{"compound": "CaGe", "space_group": "Cmcm", "method": "r2SCAN", "colour CIELAB (L*)": 72, "colour CIELAB (a*)": -2, "colour CIELAB (b*)": -5, "colour CIELAB (C*)": 5}
{"compound": "hafnium titanate", "space_group": "I41/a", "system": "interstitial O", "method": "r2SCAN with HSE06 band edges", "transition level above valence band (0/-2) [eV]": 2.32, "transition level below conduction band (0/-2) [eV]": 2.64}
{"compound": "TaAs2(20-1) (C2/m) on top of BaMgF4(010) (Cmc21)", "method": "r2SCAN+rVV10", "remark": "this method failed a lab check: work of separation", "work of separation [J/m²]": 0.321}
{"compound": "copper zinc silicon sulfide", "space_group": "Pc", "system": "Si-on-Zn antisite, Δμ at the growth limit of lowest defect ΔH_f", "method": "r2SCAN with HSE06 band edges", "remark": "further charges may be stable", "formation energy with Fermi level in mid gap [eV]": 2.19}
{"compound": "Mg5Zn3", "space_group": "P63/mcm", "method": "r2SCAN", "field gradient Vzz (Zn) [×10²¹ V/m²]": 2.06, "field gradient's asymmetry (Zn)": 0.09, "quadrupole coupling size (Zn) [MHz]": 6.08, "highest NQR line (Zn) [MHz]": 1.82}
{"compound": "Cd2Cl7Cs2K", "space_group": "I4/mmm", "method": "r2SCAN+rVV10", "formation energy [eV per atom]": -1.9}
{"compound": "CuPdSe", "space_group": "C2/m", "method": "r2SCAN", "states at the Fermi level [per eV per atom]": 0.50}
{"compound": "CoF4K", "space_group": "Cmcm", "method": "r2SCAN+U", "largest spin moment within a sphere [μB]": 3.08, "best other order less best altermagnet [meV per magnetic atom]": -62}
{"compound": "Co8Ir", "space_group": "I4/mmm", "method": "r2SCAN", "mean Bader basin volume (Co) [Å³]": 10.7, "mean Bader basin volume (Ir) [Å³]": 16.7}
{"compound": "Pd2AuSn2", "space_group": "P3m1", "system": "at 3 GPa", "method": "PBEsol", "volume [Å³ per atom]": 19}
{"compound": "Fe3Pd4Pt", "space_group": "Pmma", "method": "r2SCAN+SOC", "bound on the energy product [kJ/m³]": 269, "spin magnetisation [T]": 1.16}
{"compound": "SrVO3", "space_group": "P21/m", "method": "r2SCAN+U", "mean on site force constant (Sr) [N/m]": 112, "mean on site force constant (V) [N/m]": 476, "mean on site force constant (O) [N/m]": 206}
{"compound": "Zr5Co4Pt", "space_group": "P4/mmm", "method": "r2SCAN", "nearest neighbours (Zr–Co) [Å]": 2.79, "nearest neighbours (Zr–Pt) [Å]": 2.87}
{"compound": "amorphous Hf63Ti19Al18 oxide", "method": "r2SCAN with HSE06's shift", "remark": "a learned potential made the glass", "calculated Tauc gap [eV]": 4.376, "refractive index at 633 nm": 2.100}
{"compound": "CoLa2NiO6", "space_group": "R-3", "method": "r2SCAN+U", "mean phonon frequency (La) [cm-1]": 128, "mean phonon frequency (Ni) [cm-1]": 255, "mean phonon frequency (Co) [cm-1]": 336, "mean phonon frequency (O) [cm-1]": 381}
{"compound": "AlGaN2(100) (Pmc21) on top of WC(11-20) (P-6m2)", "method": "r2SCAN+rVV10", "remark": "this method missed its lab check", "electronic permittivity of the film along the normal": 4.76}
{"compound": "C11H6O4", "space_group": "P-1", "method": "r2SCAN+rVV10", "elastic constant (C24) [GPa]": 2.6, "elastic constant (C25) [GPa]": -1.7, "elastic constant (C26) [GPa]": 1.0, "elastic constant (C34) [GPa]": -8.7, "elastic constant (C35) [GPa]": -3.5, "elastic constant (C36) [GPa]": 1.3}
{"compound": "C28H16Cu2FeN12", "space_group": "P-1", "method": "r2SCAN+SOC", "r2SCAN gap with the coupling [eV]": 1.47}
{"compound": "zirconium silicate", "space_group": "I41/amd", "method": "r2SCAN", "formation energy [eV per atom]": -3.4, "measured": "formation enthalpy = -2033.4 kJ/mol (zircon, 298 K)"}
{"compound": "FK5O13Si4Y2", "space_group": "P21/m", "system": "K vacancy, crystallographic site 2e, x/a = 0.3, y/b = 0.25, z/c = 0.49", "method": "r2SCAN with HSE06 band edges", "remark": "further charges may be stable", "zero phonon line (electron capture at charge 0) [eV]": 4.78, "relaxation energy (electron capture at charge 0) [eV]": 1.30, "mean phonon energy (electron capture at charge 0) [meV]": 67, "lower bound on the Huang Rhys factor (electron capture at charge 0)": 19.5, "classical barrier to nonradiative capture (electron capture at charge 0) [eV]": 2.34, "emission peak if radiative (electron capture at charge 0) [eV]": 3.48}
{"compound": "CoPdRh", "space_group": "Cmcm", "method": "r2SCAN", "elastic constant (C44) [GPa]": 99.3, "elastic constant (C55) [GPa]": 103, "elastic constant (C66) [GPa]": 55.9}
{"compound": "Ag2TeS3", "space_group": "Cmc21", "system": "(100) surface, ending in S over Ag", "method": "r2SCAN+rVV10", "surface energy [J/m²]": 0.2}
{"compound": "Ca2Ga2S3Se2", "space_group": "P-3m1", "method": "r2SCAN+rVV10", "shear modulus [GPa]": 21.4, "Young's modulus [GPa]": 54.4, "Poisson ratio": 0.27, "density [g/cm³]": 3.64, "hydrostatic bulk modulus [GPa]": 37.4, "universal anisotropy index": 0.73}
{"compound": "C8H7NO2", "space_group": "P21", "method": "r2SCAN+rVV10", "energy above hull [meV/atom]": 213, "cohesive energy [eV/atom]": 5.15, "density [g/cm³]": 1.51}
{"compound": "Cu7Al", "space_group": "Fm-3m", "method": "r2SCAN", "states at the Fermi level per eV per atom of its element (Cu 3d)": 0.090, "states at the Fermi level per eV per atom of its element (Al 3p)": 0.44}
{"compound": "a-SiLaOxNy (Si:La = 81:19, O:N = 82:18)", "method": "HSE06", "remark": "a learned potential made the glass", "calculated gap with tail states [eV]": 4.763}
{"compound": "AlIrMnNb", "space_group": "F-43m", "method": "r2SCAN", "bulk over shear modulus": 1.87, "longitudinal sound speed [km/s]": 6.19, "transverse sound speed [km/s]": 3.46, "mean sound speed [km/s]": 3.85, "Debye temperature [K]": 474, "minimum lattice thermal conductivity [W/(m K)]": 1.2}
{"compound": "AgAu4", "space_group": "I4/mmm", "method": "HSE06", "density of states within about 0.2 eV of the Fermi level [states/eV per atom]": 0.245}
{"compound": "HfS6Ti2", "space_group": "P-31m", "method": "r2SCAN+rVV10", "rms displacement along one axis at 298 K (Hf) [Å]": 0.097, "rms displacement along one axis at 298 K (Ti) [Å]": 0.107, "rms displacement along one axis at 298 K (S) [Å]": 0.089}
{"compound": "S4Se2V2W", "space_group": "P3m1", "method": "BEEF-vdW", "density of states within about 0.2 eV of the Fermi level [states/eV per atom]": 0.341, "spin polarisation near the Fermi level [%]": -65.19, "largest spin moment on one atom [μB]": 0.938}
{"compound": "P2TeY3", "space_group": "P63/mmc", "method": "r2SCAN+rVV10", "unscreened plasma energy of free electrons [eV]": 3.12, "least unscreened plasma energy over polarisations [eV]": 0.58, "lowest plasmon [eV]": 16.34, "interband onset [eV]": 0.85, "sunlight absorbed by an opaque piece [%]": 63, "daylight through a 10 nm film [%]": 55}
{"compound": "Al3In2N5", "space_group": "C2", "system": "neutral N vacancy (next to 3 Al and 1 In), 30-atom simulation cell, with respect to the elemental phases", "method": "r2SCAN", "formation energy [eV]": 4.8}